Within r2SCAN meta-GGA, Ag3Al4 (R3m, No. 160) is found to have a ρλ product along the least favorable axis of 13.2 ×10⁻¹⁶ Ω m². Sc2WIr5B2 (P4/mbm, No. 127) was studied in r2SCAN meta-GGA, where its Fermi-level DOS projected onto Sc 3d orbitals (per eV per Sc atom) equals 0.28, its Fermi-level DOS projected onto W 5d orbitals (per eV per W atom) equals 1.35, its Fermi-level DOS projected onto Ir 5d orbitals (per eV per Ir atom) equals 0.40 and its Fermi-level DOS projected onto B 2p orbitals (per eV per B atom) equals 0.27. Within r2SCAN+rVV10 shifted to the HSE06 gap, RbCmSe4 (P4/nbm, No. 125) is found to have a theoretical absorption threshold measured from the band-gap energy of 0.99 eV, a direct optical absorption onset E_onset at 10 μm⁻¹ of 2.73 eV, an optical absorption coefficient for vertical transitions at a wavelength of 589 nm of 0.00 per μm and a theoretical maximum power conversion efficiency of a 0.5 μm thick solar cell from direct absorption of 8.0 %. Within DFT (PBEsol), ordered Cd0.25Zn0.75Se (P-4m2, No. 115) (biaxially strained by +1.5% in the (110) plane) (remark: without LO-TO splitting) is found to have a highest-frequency Γ mode without LO–TO splitting of 228 cm^-1.